crystal  space group  system  method  remark  barrier to splitting adsorbed CO2 in r2SCAN [eV]  barrier to splitting gaseous CO2 in r2SCAN [eV]  energy of CO2's fragments side by side in r2SCAN [eV]  transition-state energy for splitting CO2 in r2SCAN [eV]
YCu9Sn2  P4/mbm  (001) surface  r²SCAN  on the Cu side of (001), next to Cu  0.84  0.518  0.20  0.52